[r2SCAN+rVV10] Rb2PtSb2 (Cmcm, no. 63): Vzz at the Sb nucleus = 22.6 ×10²¹ V/m², Sb-site field-gradient asymmetry parameter = 0.21, Sb quadrupolar coupling constant CQ (absolute value) = 297 MHz, highest Sb NQR frequency = 88.2 MHz
[PET-OMAD-S (machine-learned potential)] Hg2Be2SSe3 (P3m1), on the lattice of Cd2Be2SSe3: softest optical mode frequency at q = 0 (negative if unstable) = 10.81 1/cm
[HSE06] Fe3(PO4)2(OH)3 (Pbcn): maximum absolute local magnetic moment on Fe (atomic-sphere integration) = 4.05 μB
[r2SCAN and r2SCAN+rVV10] Se3S2 (Cc, no. 9) (remark: signs depend on the cell's orientation): electro-optic coefficient r33 = 0.97 pm/V, electro-optic coefficient r23 = -0.68 pm/V, electro-optic coefficient r42 = -0.54 pm/V, electro-optic coefficient r51 = -0.02 pm/V
[r2SCAN+rVV10] CdAlSbS (R3m, no. 160), at 300 K: lattice thermal conductivity κL of an individual 100 nm crystallite along the a axis = 5.4 W m-1 K-1, single-grain lattice thermal conductivity κl (b axis, 100 nm grain) = 5.4 W m-1 K-1, lattice thermal conductivity κL of an individual 100 nm crystallite along the c axis = 3.3 W m-1 K-1
[r2SCAN] AuRhO2 (P63/mmc), at 300 K: 50% thermal conductivity accumulation frequency = 111 1/cm, 90% thermal conductivity accumulation frequency = 233 1/cm
[r2SCAN] Fe3AlSi2 (P6/mmm, no. 191), (20-21) surface: specific surface energy = 2.01 J/m²
[PBE0@PBE] anti-CdCl2-type Cs2O (R-3m, no. 166), (11-20) surface, 12.4 Å film: computed band gap = 2.75 eV; vs expt.: bulk Cs2O (R-3m): band gap = 2.0 eV
[RPBE] Y3Sc2Al3O12 garnet: formation energy per atom = -3.20 eV atom⁻¹
[r2SCAN] BeSeO3·H2O (P212121): B/G ratio = 1.08, compressional wave velocity = 4.46 km/s, shear wave velocity = 2.87 km/s, mean sound speed = 3.15 km/s, θD = 432 K, glass limit of κ_lat = 1.2 W m-1 K-1
[WC] Ca2MgAl6C6 (P-31m) (remark: doubtful: it includes the strain energy of another functional's geometry): enthalpy of mixing ΔH_mix from the P-3m1 end members MgAl2C2 and CaAl2C2 = 11.13 meV atom⁻¹
[r2SCAN] La2AgZn (P4/mmm, no. 123): inverse volume compressibility = 49.9 GPa
[r2SCAN] Ti4CN3 (P2/m, no. 10): average DOS within approximately ±0.2 eV of the Fermi level = 0.335 states/eV per atom
[r2SCAN] Y4AgInO (Cmcm, no. 63): maximum ρλ over the transport axes = 159 ×10⁻¹⁶ Ω m²
[r2SCAN+U] MgNiFeO(PO4)2 (Pnma, no. 62): mean atomic volume = 11.0 Å³/atom
[r2SCAN] Ti4RuS8 (C2/m, no. 12): imaginary part of the dielectric constant due to interband transitions at 3 eV = 7.5, imaginary part of the dielectric constant due to interband transitions at 5 eV = 8.8
[r2SCAN+rVV10] CdAlSbSe (R3m, no. 160): average phonon frequency of the Cd atoms = 96 1/cm, average phonon frequency of the Al atoms = 293 1/cm, average phonon frequency of the Sb atoms = 121 1/cm, average phonon frequency of the Se atoms = 145 1/cm
[rVV10] Al3B5N5P3 (Cm, no. 8), two-dimensional crystal, 1 layer: energy of cleavage = 0.47 J/m²
[r2SCAN] Cs3La3PuO8 (R-3m, no. 166): energy above the hull (EAH) = 19 meV atom⁻¹, cohesion energy = 5.59 eV atom⁻¹, density = 5.97 g/cc, formation energy with SOC = -2.944 eV atom⁻¹
[r2SCAN+rVV10] PbSeO3 (P21/m, no. 11): square root of the a-axis mean-square displacement of O at 298 K = 0.121 angstrom, root-mean-square displacement of oxygen atoms along b at 298 K = 0.145 angstrom, root-mean-square displacement of oxygen along the c axis at 298 K = 0.143 angstrom
[r2SCAN] CoSb2O3Br2 (P-1, no. 2), two-dimensional crystal, 1 layer (remark: not the ground state): total magnetic moment per atom = 0.38 μ_B/atom
[r2SCAN] NaSrZn2F8 (I-4, no. 82): saturation magnetic polarisation Js = 0.072 T, electron spin polarisation at εF = -100 %
[r2SCAN] SrYGa4 (I-4m2): Vzz at the Sr nucleus = -0.69 ×10²¹ V/m², Sr-site field-gradient asymmetry parameter = 0.00, Sr quadrupolar coupling constant CQ (absolute value) = 5.08 MHz, highest Sr NQR frequency = 0.847 MHz, Vzz at the Y nucleus = -1.40 ×10²¹ V/m², Y-site field-gradient asymmetry parameter = 0.00
[HSE06] Ba3Y2ReO9 (P-3m1, no. 164): maximum absolute local magnetic moment on Re (atomic-sphere integration) = 0.44 μB